| Formula | Space group | System | Method | Result |
|---|---|---|---|---|
| AgZnIn2 | Amm2 | - | DFT (PBEsol) | density of electronic states g(E) within roughly 0.2 eV on either side of the Fermi level 0.313 states/eV per atom; mean Fermi speed 11.78 10⁵ m/s; G_VRH 20.51 GPa; Young's modulus (Voigt–Reuss–Hill average) 55.54 GPa; direction-averaged Drude plasma frequency 8.160 eV; ρ × λ (directional average) 9.861 10⁻¹⁶ Ω m² |
| Hf2VS2Se4 | P3m1 | on the lattice of Hf2ZrS2Se4 | MS1 | density of electronic states g(E) within roughly 0.2 eV on either side of the Fermi level 0.264 states/eV per atom; spin polarization near the Fermi level 80.35 %; largest local magnetic moment (spin contribution) 1.584 Bohr magnetons |